Simulation summary

| Formula | Symmetry | Method | Result |
|---|---|---|---|
| Ti4Mo3 | Cm | r²SCAN | nearest neighbours (Ti–Mo) 2.58 Å; nearest neighbours (Mo–Mo) 2.64 Å |
| Pd3Cu2Si | Cmmm | r²SCAN | nearest neighbours (Pd–Si) 2.47 Å; nearest neighbours (Pd–Cu) 2.56 Å |
| Ta$_2$CoNi$_6$ | No. 12 | r²SCAN | nearest neighbours (Ni–Ni) 2.48 Å; nearest neighbours (Ta–Co) 2.49 Å; nearest neighbours (Ta–Ni) 2.51 Å |
| Cs2YbBr2F2 | I4/mmm | r2SCAN+rVV10 | nearest neighbours (Yb–F) 2.39 Å; nearest neighbours (Yb–Br) 2.89 Å; nearest neighbours (Cs–F) 3.21 Å |
| EuAu | No. 62 | r²SCAN | nearest neighbours (Au–Au) 2.98 Å; nearest neighbours (Eu–Au) 3.16 Å |
| SrNi$_5$Si$_2$ | No. 71 | r²SCAN | nearest neighbours (Ni–Si) 2.22 Å; nearest neighbours (Sr–Si) 3.07 Å |
| FePd$_2$Se$_2$ | No. 72 | r²SCAN | nearest neighbours (Fe–Se) 2.42 Å; nearest neighbours (Pd–Se) 2.53 Å |
| La$_4$CoSnBi | No. 63 | r²SCAN | nearest neighbours (La–Co) 2.51 Å; nearest neighbours (La–Sn) 3.29 Å; nearest neighbours (La–Bi) 3.35 Å |
| K2UCl4F2 | P-1 | r2SCAN+U | nearest neighbours (U–F) 2.09 Å; nearest neighbours (U–Cl) 2.68 Å; nearest neighbours (K–F) 2.76 Å |
| Rb$_2$NaInI$_4$ | No. 10 | r2SCAN+rVV10 | nearest neighbours (Na–I) 3.30 Å; nearest neighbours (In–I) 3.45 Å; nearest neighbours (Rb–I) 3.56 Å |
| ScPtAl$_2$ | No. 63 | r²SCAN | nearest neighbours (Pt–Al) 2.52 Å; nearest neighbours (Sc–Pt) 2.74 Å |
| Mg2CoRuAs2 | Ibam | r²SCAN | nearest neighbours (Co–As) 2.41 Å; nearest neighbours (Ru–As) 2.49 Å; nearest neighbours (Mg–As) 2.71 Å |
| NiZn$_8$ | No. 139 | r²SCAN | nearest neighbours (Zn–Zn) 2.61 Å; nearest neighbours (Ni–Zn) 2.62 Å |
| Rh4Sn3As | Pm | r²SCAN | nearest neighbours (Rh–As) 2.45 Å; nearest neighbours (Rh–Sn) 2.60 Å |
| BaYbPBr | No. 160 | r2SCAN+rVV10 | nearest neighbours (Yb–P) 2.82 Å; nearest neighbours (Ba–P) 3.12 Å; nearest neighbours (Yb–Br) 3.15 Å |
| BaCuOsO$_5$ | No. 15 | r²SCAN | nearest neighbours (Os–O) 1.88 Å; nearest neighbours (Cu–O) 1.92 Å; nearest neighbours (Ba–O) 2.62 Å |
| Y$_2$AgGa$_3$ | No. 194 | r²SCAN | nearest neighbours (Ga–Ga) 2.56 Å; nearest neighbours (Ag–Ga) 2.61 Å; nearest neighbours (Y–Ga) 3.04 Å |
| BaRhIrO$_6$ | No. 149 | r²SCAN | nearest neighbours (Ir–O) 1.93 Å; nearest neighbours (Rh–O) 1.96 Å; nearest neighbours (Ba–O) 2.69 Å |
| SrCeSiO$_5$ | No. 15 | r²SCAN | nearest neighbours (Si–O) 1.65 Å; nearest neighbours (Ce–O) 2.10 Å; nearest neighbours (Sr–O) 2.40 Å |
| CuGeTe$_4$ | No. 12 | r2SCAN+rVV10 | nearest neighbours (Cu–Te) 2.68 Å; nearest neighbours (Ge–Te) 2.84 Å |
| Ba$_6$Sr$_{16}$Ca$_7$ | No. 139 | r²SCAN | nearest neighbours (Sr–Ca) 3.84 Å; nearest neighbours (Ba–Sr) 4.52 Å |
| VW | No. 221 | r²SCAN | nearest neighbours (V–W) 2.66 Å |
| VPd$_{12}$Au$_3$ | No. 123 | r²SCAN | nearest neighbours (Pd–Pd) 2.70 Å; nearest neighbours (V–Pd) 2.70 Å; nearest neighbours (Pd–Au) 2.78 Å |
| WMo | Fd-3m | r²SCAN | nearest neighbours (W–Mo) 2.74 Å; nearest neighbours (W–W) 2.74 Å |
| Li3IrF7 | Cm | r²SCAN | nearest neighbours (Li–F) 1.76 Å; nearest neighbours (Ir–F) 1.91 Å |
| La$_2$RhAgAu | No. 11 | r²SCAN | nearest neighbours (Rh–Ag) 2.78 Å; nearest neighbours (La–Rh) 2.84 Å; nearest neighbours (Ag–Au) 2.94 Å |
| CaAg$_5$Ga$_2$ | No. 71 | r²SCAN | nearest neighbours (Ag–Ga) 2.57 Å; nearest neighbours (Ca–Ga) 3.14 Å |
| KDyO₂ | R3̄m | r²SCAN | nearest neighbours (Dy–O) 2.30 Å; nearest neighbours (K–O) 2.78 Å |
| Rb$_2$LiRh$_3$F$_{12}$ | No. 166 | r²SCAN | nearest neighbours (Rh–F) 1.96 Å; nearest neighbours (Li–F) 2.00 Å; nearest neighbours (Rb–F) 2.93 Å |
| Na4UO2(CO3)3 | Cc | r²SCAN | nearest neighbours (C–O) 1.25 Å; nearest neighbours (U–O) 1.83 Å; nearest neighbours (Na–O) 2.31 Å |
| La3CuSn3 | C2/m | r²SCAN | nearest neighbours (Cu–Sn) 2.70 Å; nearest neighbours (Sn–Sn) 3.05 Å; nearest neighbours (La–Sn) 3.26 Å |
| V$_3$O$_5$F | No. 2 | r2SCAN+U | nearest neighbours (V–O) 1.72 Å; nearest neighbours (V–F) 2.00 Å |